Computed values

rVV10 gives GaAlTe3 (gallium aluminum telluride) in Cmc2_1 a bulk modulus of 31 GPa.
DFT-PBEsol gives Hf2ZrTa3Mn6 in Cmmm a min. optical phonon freq. at Γ (imag. as negative) of 91.72 cm^-1.
PBEsol+SOC gives Gd2B (gadolinium boride) in R-3m a density of states N(E) averaged over approximately EF ± 0.2 eV of 1.479 states/eV per atom, a largest on-site spin moment of 6.912 μ_B and a magnitude of the largest atomic orbital magnetic moment of 0.030 μ_B.
DFT-r2SCAN predicts that La4Mn3RuSi4 (lanthanum manganese ruthenium silicide) in P-4m2 has an elastic constant C11 of 136 GPa, an elastic constant C12 of 31.5 GPa, an elastic constant C13 of 43.3 GPa, an elastic constant C33 of 64.4 GPa, an elastic constant C44 of 37.0 GPa and an elastic constant C66 of 61.2 GPa.
r2SCAN+rVV10 gives CoTaTe2 (cobalt tantalum telluride) in P2_1/c a N(EF) including spin-orbit coupling of 0.21 per eV per atom.
r2SCAN+rVV10 shifted to the HSE06 gap predicts that Bi2MgMnSe4Br2 in C2/m has a static index of refraction (electronic only) of 2.90, an electronic dielectric constant of 8.40, a refractive index at a wavelength of 589 nm of 3.31, an optical birefringence (λ → ∞) of 0.359, a refractive-index anisotropy at 589 nm of 0.550 and an absorption threshold for vertical transitions at α = 1 μm⁻¹ of 2.28 eV.
DFT-r2SCAN predicts that hexagonal BiPO4 in P3121 has a density of 5.51 g/cm^3, an E_compound − E_competing phases of 10 meV/atom and an E_coh per atom of 4.92 eV/atom. In the lab, BiPO4 (P3121) shows a density of 5.534 g/cm³ (ximengite, X-ray).
DFT-r2SCAN gives Mg2Ir5AlP2 (magnesium iridium aluminum phosphide) in P4/mbm an ε1 at 633 nm of 0.42 and an imaginary permittivity ε″ at 633 nm of 11.
HSE06+SOC gives electrons in MoSeS (molybdenum sulfide selenide) in P-3m1 a S at carrier concentration 1e+18 cm⁻³ and T = 300 K of -593 uV/K, a S at carrier concentration 1e+19 cm⁻³ and T = 300 K of -396 uV/K, a S at carrier concentration 1e+20 cm⁻³ and T = 300 K of -210 uV/K and a S at carrier concentration 1e+21 cm⁻³ and T = 300 K of -83 uV/K.
BEEF-vdW gives Nb2GaAl3 in R-3m a min. optical phonon freq. at Γ (imag. as negative) of 92.10 cm^-1.
Boltzmann equation in r2SCAN+rVV10 predicts that ordered In0.5Al0.5Sb in I-42d (temperature: 300) has a mean κ_lat at T = 300 K obtained by solving the phonon Boltzmann equation with r2SCAN force constants of 14.92 W m⁻¹ K⁻¹, a 300 K lattice thermal conductivity (LTC) in the lowest-κ direction from r2SCAN Boltzmann transport calculations of 13.74 W m⁻¹ K⁻¹, a max-to-min anisotropy ratio of the phonon thermal conductivity at 300 K from r²SCAN BTE calculations of 1.13, a r2SCAN Boltzmann-equation mean phonon linewidth relative to frequency at 300 K of 0.60 % and a ratio of coherence conductivity κc to total lattice thermal conductivity κL at 300 K (BTE with the r2SCAN functional) of 0.65 %.
DFT-r2SCAN gives BaUO4 (barium uranate) in Pbcm (calculated at 600 K) a median mean free path of heat-carrying phonons of 3.1 nm, a median group velocity vg of the heat carriers of 2.2 km/s and a median τ of heat-carrying phonons of 2.1 ps.